| Crystal | Space group | Theory | Result | experiment |
|---|---|---|---|---|
| Ba2Pd6AuB | R-3m | DFT (r2SCAN) | E$_{hull}$ 12 meV/atom; cohesive energy 4.38 eV atom⁻¹; N(E$_{F}$) 0.20 per eV per atom; bare Sommerfeld coefficient 4.8 mJ/(mol K²); density ρ 9.28 g/cm3; E$_{form}$ (SOC) -0.551 eV atom⁻¹ | - |
| Pt$_{2}$Al$_{3}$ in which gold replaces 1 of 8 platinum atoms | - | DFT (r2SCAN) | volume change relative to the constituent elements 2.04 %; energy of formation ΔE$_{f}$ -1.004 eV/atom; E(compound) − E(competing phases) -0.00013 eV/atom | - |
| CaZn$_{5}$ | P6/mmm, hexagonal | DFT (r2SCAN) | equilibrium volume at 300 K 17.36 Å3/atom; density at 300 K 5.85 g/cm3; bulk modulus without zero-point or thermal effects 72 GPa; 0 K bulk modulus 70 GPa; 300 K bulk modulus 66 GPa; heat capacity at constant pressure (T = 300 K) 150.6 J/(mol K) | - |
| Cu2 K2 Te4 U1 | #12 | r2SCAN+rVV10 | E$_{hull}$ 0.0 meV/atom; cohesive energy 3.77 eV atom⁻¹; N(E$_{F}$) 0.27 per eV per atom; bare Sommerfeld coefficient 5.67 mJ/(mol K²); density ρ 5.92 g/cm3; E$_{form}$ (SOC) -0.865 eV atom⁻¹ | - |
| BaTi$_{8}$S$_{16}$ | P-3m1, trigonal | r2SCAN+rVV10 | E$_{hull}$ 4 meV/atom; cohesive energy 5.27 eV atom⁻¹; N(E$_{F}$) 0.43 per eV per atom; bare Sommerfeld coefficient 25.2 mJ/(mol K²); density ρ 3.17 g/cm3 | - |
| Hf2Pd3In | Cmmm | DFT (r2SCAN) | E$_{hull}$ 99 meV/atom; cohesive energy 5.21 eV atom⁻¹; N(E$_{F}$) 0.42 per eV per atom; bare Sommerfeld coefficient 6.00 mJ/(mol K²); density ρ 12.08 g/cm3; E$_{form}$ (SOC) -0.641 eV atom⁻¹ | - |
| Ni$_{2}$HfGe | P6$_{3}$/mmc, hexagonal | DFT (r2SCAN) | E$_{hull}$ 26 meV/atom; cohesive energy 5.51 eV atom⁻¹; N(E$_{F}$) 0.73 per eV per atom; bare Sommerfeld coefficient 6.92 mJ/(mol K²); density ρ 10.93 g/cm3; E$_{form}$ (SOC) -0.625 eV atom⁻¹ | - |
| NiSn$_{4}$ | Fmmm, orthorhombic | PBEsol+DMFT | coefficient of the T-linear term in the electronic heat capacity 6.110 mJ/(mol K²) | - |
| VW3Mo4 | Pmmm | DFT (r2SCAN) | E$_{hull}$ 6 meV/atom; cohesive energy 6.45 eV atom⁻¹; N(E$_{F}$) 0.47 per eV per atom; bare Sommerfeld coefficient 8.80 mJ/(mol K²); density ρ 13.25 g/cm3; E$_{form}$ (SOC) -0.052 eV atom⁻¹ | - |
| elpasolite Cs$_{2}$NaInF$_{6}$ | - | DFT (r2SCAN) | constant-volume heat capacity at 50 K 74 J/(mol K); constant-volume heat capacity at 100 K 146 J/(mol K); constant-volume heat capacity at 200 K 206 J/(mol K); constant-volume heat capacity at 298 K 227 J/(mol K); constant-volume heat capacity at 600 K 243 J/(mol K); constant-volume heat capacity at 1000 K 247 J/(mol K) | - |
| CaCd2Sb2 | C2/m | PET-OMAD-S (machine-learned potential) | coefficient of linear expansion at 300 K averaged over the three principal axes 18.96 ×10⁻⁶ K⁻¹; average Grüneisen parameter at 300 K 1.685; heat capacity at constant pressure (300 K) 125.20 J/(mol K); entropy at 298.15 K 229.45 J/(mol K) | - |
| Z phase (CrNbN) | - | DFT (r2SCAN) | constant-volume heat capacity at 50 K 5.7 J/(mol K); constant-volume heat capacity at 100 K 24.3 J/(mol K); constant-volume heat capacity at 200 K 47.7 J/(mol K); constant-volume heat capacity at 298 K 59.1 J/(mol K); constant-volume heat capacity at 600 K 70.2 J/(mol K); constant-volume heat capacity at 1000 K 72.9 J/(mol K) | - |
| Ru$_{7}$IrO$_{16}$ | Immm, orthorhombic | DFT (r2SCAN) | specific heat capacity at 300 K 0.380 J/g·K; electronic heat capacity 7 J/(mol K) | - |
| Cu$_{3}$Al | P6$_{3}$/mmc, hexagonal | PET-OMAD-S (machine-learned potential) | entropy at 298.15 K 123.80 J/(mol K) | - |
| Zr$_{4}$RuRh | P4/mmm, tetragonal | PBEsol+DMFT | coefficient of the T-linear term in the electronic heat capacity 11.958 mJ/(mol K²) | - |
| BaSr$_{4}$Te$_{5}$ | I4/mmm, tetragonal | r2SCAN+rVV10 | S$_{vib}$(50 K) 84 J/(mol K); S$_{vib}$(100 K) 210 J/(mol K); S$_{vib}$(200 K) 368 J/(mol K); S$_{vib}$(298 K) 465 J/(mol K); S$_{vib}$(600 K) 638 J/(mol K); S$_{vib}$(1000 K) 765 J/(mol K) | - |
| PdCrO$_{2}$ | R-3m, rhombohedral | r2SCAN+U | S$_{vib}$(50 K) 4.4 J/(mol K); S$_{vib}$(100 K) 17.2 J/(mol K); S$_{vib}$(200 K) 46.0 J/(mol K); S$_{vib}$(298 K) 72.0 J/(mol K); S$_{vib}$(600 K) 130.4 J/(mol K); S$_{vib}$(1000 K) 178.8 J/(mol K) | - |
| Ti$_{2}$Mn$_{2}$Ir$_{2}$ZnAl | P-4m2, tetragonal | DFT (r2SCAN) | E$_{hull}$ 27 meV/atom; cohesive energy 5.02 eV atom⁻¹; N(E$_{F}$) 0.68 per eV per atom; bare Sommerfeld coefficient 12.80 mJ/(mol K²); density ρ 9.88 g/cm3; E$_{form}$ (SOC) -0.622 eV atom⁻¹ | - |
| La$_{4}$As$_{3}$ | I-43d, cubic | r2SCAN, harmonic | ratio of upper to lower edge energy of the lowest-energy phonon gap with the r2SCAN meta-GGA (taken as 1 if gapless) 1.3; zero-point energy (ZPE) calculated with r2SCAN 20.2 meV/atom; S$_{vib}$(298 K, r2SCAN) 303.8 J/(mol K) | - |
| CsRb3Na8 | P3m1 | DFT (r2SCAN) | E$_{hull}$ 5 meV/atom; cohesive energy 0.96 eV atom⁻¹; N(E$_{F}$) 0.56 per eV per atom; bare Sommerfeld coefficient 15.8 mJ/(mol K²); density ρ 1.45 g/cm3 | - |
| hexagonal Mn$_{3}$Ga | - | DFT (r2SCAN) | E$_{hull}$ 19 meV/atom; cohesive energy 3.28 eV atom⁻¹; N(E$_{F}$) 0.59 per eV per atom; bare Sommerfeld coefficient 5.56 mJ/(mol K²); density ρ 6.70 g/cm3 | Mn3Ga (tetragonal DO22, I4/mmm): Sommerfeld coefficient 19 mJ/(mol K²) (polycrystal, fit below 5 K, low-temperature specific heat); Mn3Ga (tetragonal, I4/mmm): density 7184 kg/m³ (300 K, from X-ray cell) |
| TlCu$_{3}$Te$_{3}$ | R-3, rhombohedral | r2SCAN+rVV10 | E$_{hull}$ 41 meV/atom; cohesive energy 3.29 eV atom⁻¹; N(E$_{F}$) 0.63 per eV per atom; bare Sommerfeld coefficient 10.43 mJ/(mol K²); density ρ 7.21 g/cm3; E$_{form}$ (SOC) -0.094 eV atom⁻¹ | - |
| YCu$_{4}$Ga | Cmmm, orthorhombic | DFT (r2SCAN) | E$_{hull}$ 0.0 meV/atom; cohesive energy 4.08 eV atom⁻¹; N(E$_{F}$) 0.43 per eV per atom; bare Sommerfeld coefficient 6.12 mJ/(mol K²); density ρ 7.63 g/cm3 | - |
| LaCoRuO$_{6}$ | P312, trigonal | r2SCAN+U | E$_{hull}$ 39 meV/atom; N(E$_{F}$) 0.42 per eV per atom; bare Sommerfeld coefficient 8.82 mJ/(mol K²); density ρ 5.81 g/cm3 | - |